First-principles data

When AgAsS in #29 is calculated with r2SCAN+D4, the cell volume is 242.6 Å³, the number of atoms in the cell is 12 and the volume per atom is 20.22 Å³.

We ran r2SCAN+rVV10 on Ni7B3 in #186 and found that its unit cell volume (20 atoms) is 177.2 Å³.

When K2LiCuF4 in #123 is calculated with r²SCAN, the cell volume V (Z = 1) is 130.9 Å³ and the volume per atom is 16.36 Å³.

We ran r²SCAN on CsLuAu2Sb2 in #164 and found that its unit cell volume (6 atoms) is 180.6 Å³.

When BiAuO(SO4) in #15 is calculated with r2SCAN+rVV10, the conventional cell volume is 1019 Å³ and the number of atoms in the cell is 64.

When SrCo2NbN3 in #36 is calculated with r²SCAN, the volume of the unit cell (28 atoms) is 426.2 Å³.

When LaNb8O14 in #55 is calculated with r²SCAN, the unit cell volume is 564.0 Å³, the number of atoms in the cell is 46 and the volume per atom is 12.26 Å³.

When VTa in R-3m is calculated with DFT-LDA (remark: doubtful: it relaxed to a cell whose proportions differ from the given one's by over 8%), the cell volume (hexagonal axes) is 92.39 Å³ and the number of formula units Z is 3.

We ran r²SCAN on Ca4Zn4S5Se3 in #156 and found that its cell volume V is 417.2 Å³ and its number of atoms in the cell is 16.

When NbSn in #198 is calculated with WC, the volume of the unit cell is 157.9 Å³, the number of formula units Z is 4 and the volume per atom is 19.73 Å³.

When InB7N8 in #8 is calculated with PBE+D3(BJ), the unit cell volume is 361.7 Å³, the number of formula units Z is 2 and the volume per atom is 11.30 Å³.

We ran mBEEF on BaAlF6 in #225 and found that its unit cell volume is 676.4 Å³ and its number of atoms in the cell is 32.

When Y2Rh in #225 is calculated with r²SCAN, the cell volume is 313.4 Å³ and the number of formula units Z is 4.

When antimony selenide iodide in #62 is calculated with r2SCAN+rVV10, the unit cell volume (12 atoms) is 406.8 Å³.

When CuCN in R3m is calculated with rev-vdW-DF2, the unit cell volume (hexagonal axes) is 147.2 Å³ and the number of formula units Z is 3.

When wurtzite-kesterite AZTS is calculated with r²SCAN, the cell volume V (16 atoms) is 368.5 Å³ and the volume per atom is 23.03 Å³.

When chalcopyrite lithium gallium ditelluride is calculated with r²SCAN, the volume of the conventional unit cell (16 atoms) is 480.6 Å³.

When C7H5F2NO in P21 is calculated with rVV10, the cell volume V is 314.3 Å³ and the number of formula units Z is 2.

We ran HSE on FrLi2AgS2 in #12 and found that its cell volume V (12 atoms) is 406.4 Å³.

When Sc2TiRh5Si2 in #127 is calculated with r²SCAN, the cell volume V (Z = 2) is 302.8 Å³ and the volume per atom is 15.14 Å³.

We ran DFT-LDA on Sr2Pt4Si3 in #119 and found that its conventional cell volume is 334.3 Å³ and its number of formula units Z is 2.

When InSiS3 in #162 is calculated with rev-vdW-DF2, the conventional cell volume (Z = 2) is 219.1 Å³ and the volume per atom is 21.91 Å³.

We ran r²SCAN on TaCo3Ga2 in #164 and found that its volume of the unit cell (Z = 1) is 75.06 Å³ and its volume per atom is 12.51 Å³.

When ordered Hf0.5Ti0.5Sn in #123 is calculated with optB88-vdW, the cell volume V is 86.08 Å³ and the number of atoms in the cell is 4.